Calculated properties

tetragonal VAl8 [I4/mmm]
functional: r2SCAN
mean Bader basin volume (V): 14.0 Å³
mean Bader basin volume (Al): 15.9 Å³

monoclinic Rb2Y2NpO6 [C2/m]
functional: r2SCAN
sizes of spin moments (with spin-orbit coupling, Np): 2.45 μB